Task: estimate the mBJ result for SnZrSi$_2$O$_8$ [I-4, #82] ((001) plane strained biaxially by +3%) (remark: doubtful).
Answer: m$_h$* (harmonic average over directions) 3.797 m₀

Task: estimate the r2SCAN result for Zn$_3$Pt$_2$Sc [P6/mmm, #191] (+1% (0001) biaxial strain, out-of-plane dimension fixed).
Answer: calculated VBM–CBM gap 0.00 eV

Task: estimate the HSE06 with spin–orbit coupling result for electrons in Bi$_4$O$_4$Se$_3$ [Amm2, #38].
Answer: maximum power factor per unit relaxation time (PF/τ) at room temperature 5.8 ×10¹⁰ W/(m K² s), maximum power factor per unit relaxation time (PF/τ) at 600 K 15 ×10¹⁰ W/(m K² s) and maximum power factor per unit relaxation time (PF/τ) at 900 K 26 ×10¹⁰ W/(m K² s)

Q: What does r2SCAN+U give for BiVO$_5$P [P-1, #2] (at a temperature of 600 K)?
A: The 50% thermal conductivity accumulation frequency is 43 cm⁻¹ and the 90% thermal conductivity accumulation frequency is 178 cm⁻¹.

Task: estimate the r2SCAN result for Y$_8$CO$_4$N$_3$ [R-3m, #166].
Answer: imaginary dielectric function ε$_2$ (interband only) at 3 eV 1.9 and imaginary dielectric function ε$_2$ (interband only) at 5 eV 2.8

Task: estimate the r2SCAN result for Al$_3$Co$_3$Nb$_2$ [P4mm, #99] ([110] axis strained uniaxially by +2.25%).
Answer: unit-cell parameter a 3.853 Å, unit cell dimension c 7.427 Å, density 6.681 g/cc, mean nearest-neighbour (NN) spacing 2.560 Å, shortest Co–neighbor distance in the first coordination shell 2.466 Å and average lateral strain -0.550 %

Task: estimate the r2SCAN result for double perovskite MoZnBa$_2$O$_6$.
Answer: average second-order on-site IFC of Ba atoms 112 N/m, average second-order on-site IFC of Zn atoms 103 N/m, average second-order on-site IFC of Mo atoms 539 N/m and average second-order on-site IFC of O atoms 171 N/m

Task: estimate the r2SCAN result for anti-ThCr2Si2-type BiGd$_2$O$_2$.
Answer: maximum local magnetic moment 6.85 μB, μ_0M_s 0.00 T, absolute DOS spin polarization at E$_F$ 0.00 % and lowest energy among non-FM spin configurations, referenced to FM -8 meV per magnetic atom